formula  symmetry  theory  remark  result
AgAl<sub>3</sub>Pd  No. 156  PBEsol  -  conventional cell volume (Z = 1) 82.71 Å³; volume per atom 16.54 Å³
Cu<sub>2</sub>MoPt<sub>3</sub>  No. 123  PET-MAD-S 1.6 (machine-learned potential)  -  conventional cell volume 84.53 Å³; number of formula units Z 1; volume per atom 14.09 Å³
Au<sub>3</sub>Fe<sub>3</sub>MoSnZn  No. 99  r2SCAN  -  conventional cell volume 1174 Å³; number of atoms in the cell 72; volume per atom 16.30 Å³
O<sub>3</sub>Ti<sub>2</sub>Zr<sub>4</sub>  No. 12  LDA  -  conventional cell volume 256.6 Å³; number of formula units Z 2
Sn2IrO6  Cmmm  r2SCAN  -  conventional cell volume (Z = 4) 418.3 Å³; volume per atom 11.62 Å³
NiRh<sub>2</sub>Ru<sub>7</sub>  No. 156  MACE-MPA-0 (machine-learned potential)  -  conventional cell volume (10 atoms) 136.7 Å³
Cs<sub>2</sub>H<sub>6</sub>LiY  No. 225  r²SCAN+rVV10  -  conventional cell volume (Z = 4) 710.4 Å³
GaRhSc<sub>2</sub>  No. 123  r2SCAN  -  conventional cell volume (4 atoms) 70.36 Å³
Lu<sub>2</sub>O<sub>5</sub>Zr  No. 2  r2SCAN  -  conventional cell volume 414.7 Å³; number of formula units Z 4
As<sub>2</sub>CdLaLi  No. 156  vdW-DF2  -  conventional cell volume 132.4 Å³; number of formula units Z 1; volume per atom 26.48 Å³
AuIn<sub>3</sub>Li<sub>2</sub>Pd<sub>2</sub>Ti<sub>3</sub>  No. 119  HSEsol  -  conventional cell volume 365.4 Å³; number of atoms in the cell 22
BaF<sub>10</sub>Sc<sub>2</sub>Sr  No. 5  PET-MAD-S 1.6 (machine-learned potential)  -  conventional cell volume 503.7 Å³; number of formula units Z 2; volume per atom 17.99 Å³
B2 AuTi  No. 221  AM05  doubtful  conventional cell volume (2 atoms) 33.21 Å³
NdTe2  P4/nmm  HSE06  -  conventional cell volume 183.4 Å³; number of formula units Z 2
GeBi2Te4  I-4m2  PBEsol  -  conventional cell volume (Z = 2) 453.5 Å³; volume per atom 32.39 Å³
Al<sub>2</sub>AsIn<sub>3</sub>Sb<sub>4</sub>  No. 160  r2SCAN  -  conventional cell volume (hexagonal axes) 944.2 Å³; number of formula units Z 3; volume per atom 31.47 Å³
HfSbSeSi<sub>4</sub>TiZr  No. 63  r2SCAN  -  conventional cell volume 655.9 Å³; number of formula units Z 4; volume per atom 18.22 Å³
Sc3Au3Zn2Sn  Amm2  r2SCAN  -  conventional cell volume 339.7 Å³; number of atoms in the cell 18
Sc3TaN4  Cmmm  optB88-vdW  -  conventional cell volume 177.8 Å³; number of atoms in the cell 16
LaO<sub>3</sub>Sc  No. 187  PET-OMAD-S (machine-learned potential)  -  conventional cell volume (5 atoms) 93.16 Å³
Cu2InAlSeS3  P1  r2SCAN  -  conventional cell volume 164.2 Å³; number of formula units Z 1
MoOsTa<sub>2</sub>  No. 225  r2SCAN  -  conventional cell volume (16 atoms) 260.1 Å³
Al<sub>3</sub>Nb<sub>2</sub>Rh  No. 194  r2SCAN  -  conventional cell volume 184.9 Å³; number of formula units Z 2
As<sub>2</sub>Ru<sub>3</sub>  No. 14  r²SCAN+rVV10  -  conventional cell volume 1174 Å³; number of atoms in the cell 80; volume per atom 14.67 Å³
Bi<sub>2</sub>O<sub>8</sub>SbTa  No. 71  MACE-MPA-0 (machine-learned potential)  -  conventional cell volume 352.2 Å³; number of atoms in the cell 24; volume per atom 14.68 Å³
Al<sub>2</sub>Te<sub>3</sub>  No. 9  r²SCAN+rVV10  -  conventional cell volume 638.0 Å³; number of atoms in the cell 20
AsIn<sub>6</sub>Sb<sub>5</sub>  No. 6  PBEsol  -  conventional cell volume 402.3 Å³; number of formula units Z 1
W3VGeSi7  I4mm  PET-OMAD-S (machine-learned potential)  -  conventional cell volume 320.9 Å³; number of atoms in the cell 24
YZn<sub>2</sub>Zr  No. 38  r2SCAN  -  conventional cell volume 166.8 Å³; number of formula units Z 2; volume per atom 20.85 Å³
NpS  Pm-3m  r2SCAN  -  conventional cell volume (Z = 1) 41.59 Å³; volume per atom 20.79 Å³
Al<sub>4</sub>CoNi<sub>2</sub>Rh  No. 47  PBE  -  conventional cell volume (Z = 1) 99.11 Å³
PdSbTe  No. 198  PBE  -  conventional cell volume (12 atoms) 292.4 Å³